Calculated properties

TlCuPO4 (C2/c), at 300 K by DFT (r2SCAN) → median group velocity of heat-carrying phonons along the direction of highest thermal conductivity 1.3 km/s, median τ of heat-carrying phonons along the κ_max direction 1.1 ps
Ba2NbWN5 (Cmc2_1), 300 K by DFT (r2SCAN) → median group speed of heat-carrying modes in the direction of poorest heat conduction 1.9 km/s, median heat-carrier lifetime in the least thermally conductive direction 22 ps
Ba2AlGeP (P21/m), at 300 K by r2SCAN+rVV10 → median group velocity of heat-carrying phonons along the direction of highest thermal conductivity 1.5 km/s, median τ of heat-carrying phonons along the κ_max direction 10 ps
Pr2Mn2O3Se2 (I4/mmm), at 300 K by DFT (r2SCAN) → median group velocity of heat-carrying phonons along the direction of highest thermal conductivity 2.2 km/s, median τ of heat-carrying phonons along the κ_max direction 1.1 ps
β-VO(PO4) (Pnma), at 300 K by DFT (r2SCAN) → median group speed of heat-carrying modes in the direction of poorest heat conduction 2.0 km/s, median heat-carrier lifetime in the least thermally conductive direction 5.5 ps
CaSiTeO6 (P312), 600 K by DFT (r2SCAN) → median group speed of heat-carrying modes in the direction of poorest heat conduction 2.2 km/s, median heat-carrier lifetime in the least thermally conductive direction 5.7 ps
YTeF (P4/nmm), 300 K by r2SCAN+rVV10 → median group speed of heat-carrying modes in the direction of poorest heat conduction 1.4 km/s, median heat-carrier lifetime in the least thermally conductive direction 2.0 ps
CrSbS3 (Pnma), 600 K by r2SCAN+rVV10 → median group velocity of heat-carrying phonons along the direction of highest thermal conductivity 2.0 km/s, median τ of heat-carrying phonons along the κ_max direction 3.1 ps